Computed values

tetragonal InPd₆Mn(112) (No. 123) (InPd6Mn termination above InPd6Mn) was studied in DFT-r2SCAN, where its tensile surface stress averaged over directions equals 1.8 N/m.